Calculated properties

## ZnMn₃Te₄ (I4̄2m)
r2SCAN results
volume of the conventional unit cell (16 atoms): 491.8 Å³

## B6As5Sb (Pm)
r2SCAN results
cell volume V: 173.1 Å³
number of formula units Z: 1

## WMo₂Al₈ (C2/m)
PBEsol results
unit cell volume: 325.9 Å³
number of formula units Z: 2

## β-Y₂NCl₃
r2SCAN results
unit cell volume: 552.0 Å³
number of atoms in the cell: 24